{"compound": "fcc indium", "method": "PET-OMat-S (machine-learned potential)", "volume of the conventional unit cell [Å³]": 110.1, "number of atoms in the cell": 4}
{"compound": "intermetallic MgYCo2Cu2", "space_group": "No. 44", "method": "SevenNet-l3i5 (machine-learned potential)", "volume of the conventional unit cell [Å³]": 178.9, "number of atoms in the cell": 12}